Q: What does r2SCAN+U give for BaCuNiF7 [C2]?
A: The convex hull distance ΔE_hull is 0.0 meV atom⁻¹ and the density is 5.12 g/cm³.

Task: estimate the r2SCAN result for Na4Cr3VSe8 [R-3m, rhombohedral].
Answer: convex hull distance ΔE_hull 2 meV atom⁻¹, cohesive energy (E_coh) 3.59 eV atom⁻¹ and density 4.64 g/cm³

Task: estimate the r2SCAN+U result for ZnFeGeO4 [P4122].
Answer: convex hull distance ΔE_hull 6 meV atom⁻¹ and density 5.80 g/cm³

Task: estimate the r2SCAN+rVV10 result for C16H20O2S [P-1, triclinic].
Answer: convex hull distance ΔE_hull 152 meV atom⁻¹, cohesive energy (E_coh) 4.73 eV atom⁻¹ and density 1.35 g/cm³

Task: estimate the r2SCAN result for Rb2MnH5 [P4/mmm, tetragonal].
Answer: convex hull distance ΔE_hull 16 meV atom⁻¹, cohesive energy (E_coh) 2.25 eV atom⁻¹ and density 2.62 g/cm³

Q: What does r2SCAN give for LaY2Al [Immm, orthorhombic]?
A: The convex hull distance ΔE_hull is 63 meV atom⁻¹, the cohesive energy (E_coh) is 4.13 eV atom⁻¹ and the density is 4.72 g/cm³.

Task: estimate the r2SCAN+U result for Mg30NiCoO32 [P4/mmm, tetragonal].
Answer: convex hull distance ΔE_hull 1 meV atom⁻¹ and density 3.79 g/cm³

Task: estimate the r2SCAN+U result for CaY2MoO6 [P1].
Answer: convex hull distance ΔE_hull 73 meV atom⁻¹ and density 4.97 g/cm³

Task: estimate the r2SCAN+U result for CsFeF4 [P4/nmm, tetragonal].
Answer: convex hull distance ΔE_hull 0.0 meV atom⁻¹ and density 4.40 g/cm³

Task: estimate the r2SCAN+U result for CuNiF5 [Immm].
Answer: convex hull distance ΔE_hull 76 meV atom⁻¹ and density 4.30 g/cm³

Task: estimate the r2SCAN+U result for NaMgPuCl6 [P-31c, trigonal].
Answer: convex hull distance ΔE_hull 24 meV atom⁻¹ and density 3.49 g/cm³

Task: estimate the r2SCAN+rVV10 result for Cs2SiTeSeS [C2/m, monoclinic].
Answer: convex hull distance ΔE_hull 1 meV atom⁻¹, cohesive energy (E_coh) 3.57 eV atom⁻¹, density 3.92 g/cm³ and formation energy per atom including spin-orbit coupling -1.129 eV atom⁻¹

Q: What does r2SCAN give for BaCaMnS3 [Pnma]?
A: The convex hull distance ΔE_hull is 69 meV atom⁻¹, the cohesive energy (E_coh) is 4.66 eV atom⁻¹ and the density is 3.72 g/cm³.

Q: What does r2SCAN+U give for CrSbO4 [I41md, tetragonal]?
A: The convex hull distance ΔE_hull is 0.0 meV atom⁻¹, the density is 6.08 g/cm³ and the formation energy per atom including spin-orbit coupling is -1.989 eV atom⁻¹.

Task: estimate the r2SCAN+U result for Mg30CrTiO32 [P4/mmm].
Answer: convex hull distance ΔE_hull 44 meV atom⁻¹ and density 3.70 g/cm³

Task: estimate the r2SCAN+rVV10 result for Rb3ScPu2S6 [C2/m].
Answer: convex hull distance ΔE_hull 10 meV atom⁻¹, cohesive energy (E_coh) 4.68 eV atom⁻¹, density 5.05 g/cm³ and formation energy per atom including spin-orbit coupling -1.955 eV atom⁻¹